r2SCAN with HSE06 band edges predicts that a W-for-Si substitution in zinc-blende Ge0.5Si0.5 [F-43m] (remark: further charges may be stable) has a transition level above valence band (0/-1) of 1.04 eV and a transition level below conduction band (0/-1) of 0.06 eV.

HSE gives the Sc self-interstitial in monoclinic sodium hexafluoroscandate (Na3ScF6) [P2_1/c] a transition level above valence band (+1/0) of 8.07 eV and a transition level below conduction band (+1/0) of 1.26 eV.

r2SCAN with HSE06 band edges predicts that antisite K on the Er sublattice in rhombohedral KErO2 [R-3m] (remark: further charges may be stable; 4f levels left out) has a transition level above valence band (-1/-2) of 1.78 eV and a transition level below conduction band (-1/-2) of 3.86 eV.

HSE predicts that a Se-site vacancy in rhombohedral CdInPSe [R3m] has a transition level above valence band (+2/0) of 0.86 eV and a transition level below conduction band (+2/0) of 0.50 eV.

DD-RSH-CAM predicts that a Li-for-Ca substitution in orthorhombic CaAlO(BO3) [Ccc2] (remark: further charges may be stable) has a transition level above valence band (0/-1) of 3.43 eV and a transition level below conduction band (0/-1) of 5.80 eV.

r2SCAN with HSE06 band edges predicts that the Ga self-interstitial in defect chalcopyrite zinc gallium selenide [I-4] has a transition level above valence band (+3/+1) of 1.44 eV, a transition level below conduction band (+3/+1) of 1.08 eV, a transition level above valence band (+1/0) of 2.45 eV and a transition level below conduction band (+1/0) of 0.06 eV.

r2SCAN+rVV10 with HSE06 band edges gives a Li-for-Cd substitution in tetragonal ordered Mg0.4Cd0.2Zn0.4Te [I-4m2] (remark: further charges may be stable) a transition level above valence band (0/-1) of 0.22 eV and a transition level below conduction band (0/-1) of 2.11 eV.

HSE gives the complex formed by the H interstitial and antisite Si on the N sublattice in beta-silicon nitride a transition level above valence band (+2/0) of 1.78 eV, a transition level below conduction band (+2/0) of 4.00 eV, a transition level above valence band (0/-2) of 4.49 eV and a transition level below conduction band (0/-2) of 1.29 eV.

HSE gives the H interstitial in orthorhombic magnesium sulfate (MgSO4) [Cmcm] a transition level above valence band (+1/-1) of 4.49 eV and a transition level below conduction band (+1/-1) of 3.30 eV.

HSE predicts that a vanadium-for-Cu substitution in tetragonal SrCuSF [P4/nmm] has a transition level above valence band (+2/+1) of 0.49 eV, a transition level below conduction band (+2/+1) of 2.38 eV, a transition level above valence band (+1/0) of 1.68 eV, a transition level below conduction band (+1/0) of 1.19 eV, a transition level above valence band (0/-1) of 2.46 eV and a transition level below conduction band (0/-1) of 0.41 eV.

HSE predicts that the Cd self-interstitial in monoclinic MgCd2Te3 [Cc] (remark: further charges may be stable) has a transition level above valence band (+2/+1) of 1.65 eV, a transition level below conduction band (+2/+1) of 0.50 eV, a transition level above valence band (+1/0) of 1.82 eV and a transition level below conduction band (+1/0) of 0.33 eV.

r2SCAN with HSE06 band edges predicts that the P interstitial in rutile titanium dioxide (remark: further charges may be stable) has a transition level above valence band (+5/+4) of 3.16 eV and a transition level below conduction band (+5/+4) of 0.22 eV.